r2SCAN gives LiGaGe3P4 (P21/m, monoclinic) a total magnetization of 0.00 μB per formula unit.
r2SCAN+U gives the nickel oxide Ni7O8 (P4/mmm, tetragonal) a total magnetization of 0.00 μB per formula unit.
HISS predicts that Ca4Mg2CoRh3 intermetallic (C2, monoclinic) (remark: another spin order may be lower) has a total magnetization of 1.90 μB per formula unit.
HSE06 gives Y2O2Te (I4/mmm) a total magnetization of 0.00 μB per formula unit.
HSE06 predicts that Ni2Ag3 intermetallic (R-3m, rhombohedral) (remark: doubtful; another spin order may be lower) has a total magnetization of 2.1 μB per formula unit.
r2SCAN gives CaDyTiNbO4N2 (P21, monoclinic) (remark: 4f moments left out) a total magnetization of 0.00 μB per formula unit.
SCAN predicts that C15 LaRh2 (Fd-3m, cubic) has a total magnetization of 0.00 μB per formula unit.
PBE+U predicts that the lithium zirconium manganese fluoride Li2Zr2MnF14 (C2/m, monoclinic) (remark: another spin order may be lower) has a total magnetization of 3.17 μB per formula unit.
PBE predicts that MgCoGa2 intermetallic (P21/c, monoclinic) has a total magnetization of 0.00 μB per formula unit.
r2SCAN gives CoTi7(CO3)16 (P-1, triclinic) (remark: the magnetic order is undecided) a total magnetization of 5.00 μB per formula unit.
r2SCAN gives YFeN2 (P4/mmm) a total magnetization of 0.00 μB per formula unit.
r2SCAN predicts that the silver magnesium oxide Ag2MgO3 (I-4m2, tetragonal) has a total magnetization of 0.00 μB per formula unit.
r2SCAN gives the gadolinium yttrium copper oxide GdY3Cu2O8 (Amm2, orthorhombic) (remark: another spin order may be lower) a total magnetization of 7.0 μB per formula unit.
r2SCAN+rVV10 predicts that CdZnSn2Sb4 (I-4) has a total magnetization of 0.00 μB per formula unit.
PBEsol predicts that KSrBi2O6 (Pmc21) has a total magnetization of 0.00 μB per formula unit.
HSE06 predicts that Cs2LaTh5O11N (P-3m1, trigonal) has a total magnetization of 0.00 μB per formula unit.